Calculated properties

formula; symmetry; method; result
Fe₇Ca₂O₁₁; C2/m; r²SCAN; "unit cell volume 418.4 Å³; number of formula units Z 2"
TiNbGe2Si2; C2; SevenNet-0 (machine-learned potential); "unit cell volume 185.8 Å³; number of formula units Z 2; volume per atom 15.49 Å³"